* KCr$_5$Se$_8$ [C2/m, monoclinic]: r2SCAN fit to orders magnon bandwidth from energy mapping 74 meV, paramagnetic Curie temperature θ$_p$ by total-energy mapping of magnetic orders 244 K, spin stiffness D (fit to magnetic orderings) 71 meV Å²